DFT results

According to r2SCAN, Pd2InSn (Pmmn, #59) has a bare plasma frequency ω_pl of 6.80 eV, a √⟨v_F²⟩ of 8.76 ×10⁵ m/s, a product of resistivity and mean free path of 10.2 ×10⁻¹⁶ Ω m², a lowest free-carrier plasma energy of 5.13 eV, an ω_p,max of 7.87 eV and a figure of merit ρλ along the optimal transport axis of 7.67 ×10⁻¹⁶ Ω m².
According to r2SCAN+rVV10, hexagonal YCu5 (10-10)/cubic BaMoO3 (100) has a W_sep of 2.73 J m⁻², a shortest interfacial contact distance of 1.95 Å and a contact potential of 0.17 eV.
At the r2SCAN+rVV10 level, cubic hafnium nitride (100)/hexagonal ruthenium (0001) shows a W_sep of 3.37 J m⁻², a shortest interfacial contact distance of 2.32 Å and a contact potential of -2.91 eV.
According to r2SCAN+rVV10 with HSE06 band edges, an arsenic-on-germanium substitution (As(Ge)) in Ba2GeSb4S10 (P42/mbc, #135) (in the growth that favours it most) has a formation energy (E_F = E_g/2) of 0.31 eV.
According to r2SCAN+rVV10, NdBr3 (Cmcm, #63) has an interlayer spacing in the crystal of 6.33 Å and a d_min (interlayer, atom to atom) of 3.85 Å.
According to r2SCAN, AgSbF6 (Ia-3, #206) has a shear modulus of 12.6 GPa, a modulus of elasticity of 33.8 GPa, a Poisson ratio of 0.34, a density of 4.97 g/cm^3, a bulk modulus under hydrostatic loading of 35.7 GPa and a universal anisotropy index A^U of 0.01. Experiment gives it a density of 4.75 g/cm³ (KSbF6 type, cubic, pycnometry).
According to r2SCAN, Pd6Pt3Ga (P21/m, #11) has a principal EFG component V_zz at the Ga site of 3.01 ×10²¹ V/m², an electric field gradient asymmetry η at the gallium nucleus of 0.73, an unsigned quadrupole coupling constant (QCC) of Ga of 12.4 MHz and a frequency of the uppermost Ga NQR line of 6.75 MHz.
According to PBEsol, YScAl2N4 (C2/m) (-1.2% biaxial strain in the (010) plane) has a lowest optical phonon frequency at Γ (imaginary shown as negative) of 196.3 cm^-1, a mean electronic dielectric constant ε_∞ of 8.153 and an isotropically averaged refractive index n(λ → ∞) of 2.855.
According to r2SCAN + spin-orbit coupling, electrons in Ba3P3N7 (P2/c) has a thermopower at 900 K for a doping level of 1e+18 cm⁻³ of -750 μV K⁻¹, a thermopower at 900 K for a doping level of 1e+19 cm⁻³ of -551 μV K⁻¹, a thermopower at 900 K for a doping level of 1e+20 cm⁻³ of -353 μV K⁻¹ and a thermopower at 900 K for a doping level of 1e+21 cm⁻³ of -153 μV K⁻¹.
At the r2SCAN level, V4O9 (Pnma) (+1.5% uniaxial strain along [010], other dimensions held) shows an average distance from each atom to its closest neighbor of 1.743 Å, a shortest O nearest-neighbour distance of 1.642 Å and a longest O–X distance (X = first-shell neighbor) of 1.990 Å.
At the PBEsol level, NbAu2Co (P4/mmm) shows a magnetization M of 0.43 μB per atom.
According to r2SCAN+rVV10, hexagonal Zr5Ge3 (10-11)/orthorhombic titanium digermanide (111) has a W_sep of 3.15 J m⁻², a shortest interfacial contact distance of 2.62 Å and a contact potential of -1.05 eV.
At the r2SCAN level, CaPt4Sb2 (P42/mnm) shows an absorptive part of the interband relative permittivity at 3 eV of 9.9 and an absorptive part of the interband relative permittivity at 5 eV of 6.7.
According to r2SCAN, RbTlSe (R3m, #160) (on the lattice of RbTlS) has a lowest optical phonon frequency at Γ (imaginary shown as negative) of 70.73 cm^-1, a mean electronic dielectric constant ε_∞ of 5.646 and an isotropically averaged refractive index n(λ → ∞) of 2.376.
At the r2SCAN level, TiMo3S4Te4 (P3m1) (remark: doubtful: it includes the strain energy of another functional's geometry) shows a ΔH_f of -0.68 eV per atom.
According to r2SCAN+rVV10, a (10-11)-oriented Ba5As3 surface (P63/mcm, #193) (outermost layer BaAs, subsurface Ba, from the bulk band edges) has a VBM depth below vacuum of 2.76 eV.